Simulation summary

Formula; Space group; Case; Theory; Remark; Luminescence band width at 300 K for capture of a hole by the defect with charge -1 [eV]
SbAsSe3; Pnma; Sn substitutional on As; r²SCAN+rVV10 with HSE06 band edges; further charges may be stable; 0.24